WNbMo<sub>4</sub> in P-3m1, trigonal was studied in HISS, where its Hill-averaged shear modulus G<sub>H</sub> equals 127.9 GPa, its VRH-averaged elastic modulus E equals 333.9 GPa, its single-crystal elastic constant C11 equals 460.8 GPa, its single-crystal elastic constant C12 equals 200.3 GPa, its single-crystal elastic constant C13 equals 216.6 GPa and its single-crystal elastic constant C33 equals 391.6 GPa.